Within LDA, InYMgSiO6 (No. 146) is found to have a cell volume V (hexagonal axes, Z = 3) of 297.4 Å³. Zn3HgCdTe5 (No. 44) was studied in PET-OMAD-S (machine-learned potential), where its unit cell volume equals 609.1 Å³ and its number of formula units Z equals 2.